Calculated properties

Q: What does DFT (PBEsol) give for MgYAuCu (F-43m)?
A: The lowest optical-branch frequency at the BZ center (negative for an imaginary mode) is 70.92 cm-1 and the electron mean free path at room temperature is 4.193 nm.

Task: estimate the G0W0 from r2SCAN, with spin-orbit coupling where it matters, averaged at 300 K, over all directions result for ZnGa2SnAs4 (I-42m) (start: r²SCAN, carriers: electrons).
Answer: average electron effective mass me* from G0W0 0.05 mₑ

Task: estimate the r2SCAN meta-GGA result for YNiSn2 (Cmcm).
Answer: CIE 1976 lightness 76, CIE 1976 a* coordinate 0.00, CIELAB b* 3 and C* value in CIELAB color space 3

Q: What does r2SCAN meta-GGA give for anatase-type tantalum oxide nitride?
A: The largest linear electro-optic coefficient is 8.82 pm/V, the (n³r)_max is 153 pm/V and the max. EO figure of merit n³r/εr (εr parallel to the field) is 5.25 pm/V.

Q: What does r2SCAN+U give for Ca3Mg2V3O12 (I41/acd)?
A: The volume is 12 A^3/atom.

Q: What does r2SCAN meta-GGA give for MgIr2Al (P4/mmm)?
A: The Fermi-level DOS including spin-orbit effects is 0.27 per eV per atom and the atomisation energy per atom including spin-orbit effects is 5.26 eV per atom.

Q: What does r2SCAN+rVV10 give for RuS2(100) (Pa-3) deposited on PbTiO3(100) (P4mm)?
A: The ideal work of separation (W_sep) is 0.99 J/m2, the minimum interfacial distance is 2.55 Å and the interfacial dipole is -0.49 eV.

Q: What does MACE-MPA-0 (machine-learned potential) give for Sc2Pd3ZnSi4 (P-4m2)?
A: The heat of formation is -0.7 eV per atom.